{"compound": "P6/mmm ThNi2(10-11) on P3121 GeO2(10-10)", "method": "r2SCAN+rVV10 with HSE06 band edges", "remark": "this method failed a lab check: a barrier's change between two metals on one substrate", "electron injection barrier [eV]": 0.384, "hole injection barrier [eV]": 5.05}
{"compound": "tetragonal Ni(VO)₂(PO₄)₂·4H₂O", "space_group": "I4/m", "system": "neutral O-site vacancy (v(O)), site 8h at 0.2 0.74 0, O-rich", "method": "r2SCAN+U", "ΔM_tot [Bohr magnetons]": 0.0}
{"compound": "hexagonal Cu1 Ge1 Ho3 S7", "space_group": "P6₃", "method": "r²SCAN", "αe": 1.28, "binding energy of the electron polaron [meV]": 41, "electron polaron effective mass [m₀]": 0.83, "hole–LO-phonon Fröhlich coupling αh": 1.59, "polaron binding energy for holes [meV]": 51, "hole polaron effective mass [m₀]": 1.3}
{"compound": "tetragonal silicon diselenide (SiSe₂)", "space_group": "I-42d", "method": "HSE06+D3", "theoretical E_gap [eV]": 3.03, "lab value": "SiSe2 (phase not stated): band gap = 2.4 eV"}
{"compound": "orthorhombic Gd1 Rb1 S3 Zn1", "space_group": "Cmcm", "method": "r2SCAN+rVV10", "Zn–S nearest-neighbor distance [Å]": 2.30, "Gd–S nearest-neighbor distance [Å]": 2.76, "Rb–S nearest-neighbor distance [Å]": 3.34}
{"compound": "tetragonal La2 Pt4 Si3 Zn1", "space_group": "P-4m2", "method": "r²SCAN", "intensity reflection coefficient at 450 nm [%]": 42, "intensity reflection coefficient at 550 nm [%]": 44, "intensity reflection coefficient at 633 nm [%]": 47, "intensity reflection coefficient at 650 nm [%]": 48}
{"compound": "rhombohedral Al1 Pd2 Sc4 Zn1", "space_group": "R-3m", "method": "r²SCAN", "3d-projected local density of states at the Fermi level per eV per scandium atom": 0.71, "4d-projected local density of states at the Fermi level per eV per palladium atom": 0.25, "3d-projected local density of states at the Fermi level per eV per zinc atom": 0.009, "3p-projected local density of states at the Fermi level per eV per aluminum atom": 0.41}
{"compound": "trigonal Cd2 F9 Pb1 Tl3", "space_group": "P-3m1", "method": "r²SCAN", "E above hull [meV per atom]": 40, "E_coh per atom [eV/atom]": 3.50, "crystallographic density Dx [g/cc]": 7.17, "formation energy with SOC [eV/atom]": -2.163}